{"compound": "C14H32Gd2O28", "space_group": "P-1", "system": "155Gd Mössbauer spectrum", "method": "r2SCAN+rVV10", "Gd Mössbauer isomer shift with respect to a source in SmPd₃ [mm/s]": 0.58, "quadrupolar coupling constant at the Gd nucleus [mm/s]": -3.72, "principal component of the electric field gradient at the gadolinium site [×10²¹ V/m²]": -8.44, "EFG asymmetry (Gd)": 0.39}
{"compound": "BaGdCuSe₃", "space_group": "#63", "system": "155Gd Mössbauer parameters", "method": "r2SCAN+rVV10", "Gd Mössbauer isomer shift with respect to a source in SmPd₃ [mm/s]": 0.55, "quadrupolar coupling constant at the Gd nucleus [mm/s]": 1.08, "principal component of the electric field gradient at the gadolinium site [×10²¹ V/m²]": 2.46, "EFG asymmetry (Gd)": 0.48}
{"compound": "GdLu₃S₆", "space_group": "#11", "system": "155Gd Mössbauer parameters", "method": "r²SCAN", "Gd Mössbauer isomer shift with respect to a source in SmPd₃ [mm/s]": 0.61, "quadrupolar coupling constant at the Gd nucleus [mm/s]": -1.40, "principal component of the electric field gradient at the gadolinium site [×10²¹ V/m²]": -3.18, "EFG asymmetry (Gd)": 0.86}
{"compound": "GdZn₂", "space_group": "#74", "system": "155Gd Mössbauer parameters", "method": "r²SCAN", "Gd Mössbauer isomer shift with respect to a source in SmPd₃ [mm/s]": 0.38, "quadrupolar coupling constant at the Gd nucleus [mm/s]": -2.46, "principal component of the electric field gradient at the gadolinium site [×10²¹ V/m²]": -5.59, "EFG asymmetry (Gd)": 0.48}
{"compound": "GdNpPO", "space_group": "Pmc21", "system": "155Gd Mössbauer spectrum", "method": "r²SCAN", "Gd Mössbauer isomer shift with respect to a source in SmPd₃ [mm/s]": 0.45, "quadrupolar coupling constant at the Gd nucleus [mm/s]": 7.83, "principal component of the electric field gradient at the gadolinium site [×10²¹ V/m²]": 17.8, "EFG asymmetry (Gd)": 0.53}
{"compound": "Gd2SCl4", "space_group": "C2/c", "system": "155Gd Mössbauer spectrum", "method": "r²SCAN", "Gd Mössbauer isomer shift with respect to a source in SmPd₃ [mm/s]": 0.60, "quadrupolar coupling constant at the Gd nucleus [mm/s]": 4.50, "principal component of the electric field gradient at the gadolinium site [×10²¹ V/m²]": 10.2, "EFG asymmetry (Gd)": 0.82}